First-principles data

| formula | symmetry | method | remark | result |
|---|---|---|---|---|
| InRh5EuAs2 | P4/mmm, tetragonal | r2SCAN | - | largest site-resolved magnetic moment 6.72 μB; Js 0.48 T; magnitude of the spin polarization at the Fermi level 34 %; ferromagnetic stabilization energy relative to the lowest competing magnetic order 3 meV per magnetic atom |
| Ru2TaSc | Fm-3m, cubic | PBE | doubtful: it includes the strain energy of another functional's geometry | formation energy -0.59 eV atom⁻¹ |